DFT results

At the PBEsol+DMFT level, Ir2Ti2Y (space group I4/mmm, tetragonal) shows an electronic heat capacity coefficient γ of 12.795 mJ/(mol K²). According to PBEsol+DMFT, the Ru2CaC2(100) surface (space group I4/mmm, tetragonal) (3.8 Å film) has an electronic heat capacity coefficient γ of 7.265 mJ/(mol K²). At the PBEsol+DMFT level, TiHfSe2Te2 (space group P2/m, monoclinic) (-2% uniaxial strain along [010]) shows an electronic heat capacity coefficient γ of 4.308 mJ/(mol K²). According to PBEsol+DMFT, MnV2S6 (space group C2/m) has an electronic heat capacity coefficient γ of 28.782 mJ/(mol K²). According to PBEsol+DMFT, Zr3NiO (space group Cmcm) (-1% uniaxial strain along [100]) has an electronic heat capacity coefficient γ of 8.375 mJ/(mol K²). According to PBEsol+DMFT, MoTe2F (space group R-3m, rhombohedral) has an electronic heat capacity coefficient γ of 6.292 mJ/(mol K²). At the PBEsol+DMFT level, PbSn3Mo12 (space group Fm-3, cubic) shows an electronic heat capacity coefficient γ of 21.78 mJ/(mol K²). At the PBEsol+DMFT level, Y2FeGa6 (space group Fm-3m) shows an electronic heat capacity coefficient γ of 29.691 mJ/(mol K²).